At the r²SCAN+rVV10 level, Nb$_{2}$SeO$_{6}$ (Cmm2, no. 35) shows a crystallographic density D$_{x}$ of 4.35 g/cm3, an energy relative to competing phases of 128 meV atom⁻¹ and an atomisation energy per atom of 5.99 eV atom⁻¹. According to DFT-r2SCAN, Ca$_{2}$Ga (P$\bar{6}$2m, no. 189) has an imaginary part of the dielectric constant due to interband transitions at 3 eV of 6.6 and an imaginary part of the dielectric constant due to interband transitions at 5 eV of 4.8. According to r²SCAN + SOC, mobile holes (h⁺) in BaYZn$_{3}$GaO$_{7}$ (P6$_{3}$mc, no. 186) has a peak thermoelectric power factor per relaxation time at room temperature of 22 ×10¹⁰ W/(m K² s), a peak thermoelectric power factor per relaxation time at 600 K of 38 ×10¹⁰ W/(m K² s) and a peak thermoelectric power factor per relaxation time at 900 K of 43 ×10¹⁰ W/(m K² s). At the DFT-r2SCAN level, Sc$_{4}$Pt$_{2}$Ga$_{5}$ (P2/m, no. 10) shows a C44 of 59.8 GPa, a C55 of 46.6 GPa, a C66 of 52.3 GPa, a C15 of -9.5 GPa, a C25 of 0.2 GPa and a C35 of 4.4 GPa.